Calculated properties

We ran r2SCAN meta-GGA on MgAu6In [No. 139] and found that its mean Bader charge on magnesium atoms is 1.65 e, its mean Bader charge on gold atoms is -0.43 e and its mean Bader charge on indium atoms is 0.92 e. When a film of Pm-3m ZrIr3 (111) on P-3m1 HfS2 (0001) is calculated with r²SCAN+rVV10 (remark: this method failed a lab check: work of separation), the work of interfacial separation is 1.48 J/m2. We ran r2SCAN meta-GGA on Cu2CdO3 [No. 59] and found that its ΔE_hull is 40 meV per atom, its cohesive energy per atom is 3.79 eV/atom and its mass per unit volume is 6.73 g/cc. When SrTiTeO6 [No. 149] is calculated with r2SCAN meta-GGA, the calculated bandgap energy is 3.09 eV. We ran r2SCAN meta-GGA on Sc3As2Se [No. 71] and found that its maximum ρλ over the transport axes is 23.7 ×10⁻¹⁶ Ω m². We ran r²SCAN + SOC on KAu(SO4)2 [No. 15] and found that its spin-splitting energy ΔE (VB) is 0.00 meV, its valence-band spin-splitting coefficient α is 0.00 eV Å, its spin-orbit-induced spin splitting in the conduction band is 0.00 meV and its k-linear conduction-band spin-splitting coefficient is 0.00 eV Å. When Ca3ScPd4 [P4/mmm] is calculated with r2SCAN meta-GGA, the electric field gradient Vzz at Sc is 1.17 ×10²¹ V/m², the scandium electric field gradient (EFG) asymmetry parameter is 0.00, the Sc quadrupolar coupling constant CQ (absolute value) is 6.24 MHz and the maximum scandium nuclear quadrupole resonance (NQR) frequency is 1.34 MHz. We ran r2SCAN meta-GGA on V4Ru5Cu [No. 123] and found that its mean V Bader volume is 9.1 Å³, its mean Ru Bader volume is 17.0 Å³ and its mean Cu Bader volume is 11.0 Å³.